First-principles data

## CdHg3O4 (space group Pm-3m)
r2SCAN+SOC results
remark: doubtful: it includes the strain energy of another functional's geometry
energy of mixing ΔE$_{mix}$ (reference states: CdO and HgO, both in space group Fm-3m): 5.934 meV/atom